First-principles data

r2SCAN predicts that Li₂OsO₄ (P1̄) has a mean Li Bader volume of 3.1 Å3, a mean Os Bader volume of 10.4 Å3 and a mean O Bader volume of 14.1 Å3.
r2SCAN gives Nd₂(HPO₃)₃·H₂O (P2₁/c) an electron density-of-states effective mass of 8.5 m₀, a conduction-band effective DOS at room temperature of 6.2e+20 cm⁻³, a gap to the next-higher conduction band of 0.00 eV, a hole effective mass mh* of 25 m₀, a mdh* of 16 m₀ and a valence-band effective DOS at room temperature of 1.6e+21 cm⁻³.
r2SCAN predicts that CaHf₁₅O₃₁ (P1) has an effective mass of holes in a direction inclined at 13° to [110] of 1.4 m₀, an effective mass of holes in a direction inclined at 13° to [11̄0] of 6.3 m₀ and a hole effective mass at 2° from the normal to the ab plane of 13 m₀.
CHGNet 0.3.0 (machine-learned potential) gives Cd₂ZnTe₃ (P3m1) a min. optical phonon freq. at Γ (imag. as negative) of 10.86 cm⁻¹.
r2SCAN+rVV10 predicts that Fd-3m HfMo2(100) on I-42d CaGeN2(001) has a minimum distance across the interface d_min of 2.11 Å and an interface dipole potential of 0.74 eV.
r2SCAN gives Fe6CoRh (Cmmm) an interband ε2 at 3 eV of 17 and an interband ε2 at 5 eV of 6.4.
r2SCAN with HSE06 band edges predicts that TiCu on a Ga₂AsSb(001) substrate (remark: this method failed its lab check) has an n-type Schottky barrier of 0.03 eV and a p-type Schottky barrier of 0.39 eV.
r2SCAN gives Ba₂PO₃N (Pnma) a gravimetric heat capacity at constant volume (298 K) of 0.353 J/(g K).
r2SCAN+rVV10 predicts that CsAg₂LaCl₆ (C2/c) has a mean Bader effective charge QB of Cs of 0.86 e, a mean Bader effective charge QB of Ag of 0.59 e, a mean Bader effective charge QB of La of 2.12 e and a mean Bader effective charge QB of Cl of -0.70 e.
r2SCAN predicts that Ti₆Mn₅Fe (Immm) has a saturation magnetization of 0.35 T and a spin polarization ratio at the Fermi level of -67 %.
r2SCAN gives Ag₂RhF₆ (P4₂/mnm) an E_f of -1.5 eV/atom.
r2SCAN+SOC gives electrons in wurtzite beryllium selenide a Seebeck coefficient (1e+18 cm⁻³ doping, 600 K) of -678 μV/K, a Seebeck coefficient (1e+19 cm⁻³ doping, 600 K) of -482 μV/K, a Seebeck coefficient (1e+20 cm⁻³ doping, 600 K) of -300 μV/K and a Seebeck coefficient (1e+21 cm⁻³ doping, 600 K) of -143 μV/K.
r2SCAN predicts that the 119Sn Mössbauer spectrum of Sr3Ag2Sn7 (P2/m) has a site-averaged isomer shift δIS (CaSnO₃ or SnO₂ reference) of 2.34 mm/s.
r2SCAN predicts that CoMoB metallic glass (atomic ratio Co:Mo:B = 71:5:24) (remark: a learned potential made the glass) has a density of 8.382 g/cc, a mean coordination number ⟨r⟩ of 12.12, an average bond distance of 2.396 Å and a formation energy E_f of 0.025 eV/atom.
r2SCAN predicts that Sc₅Al₃ (P6₃/mcm) has a magnetization M of 0.0 μB per atom.
r2SCAN+rVV10 gives NpOF₄ (I4/m) an E_f of -3.2 eV/atom.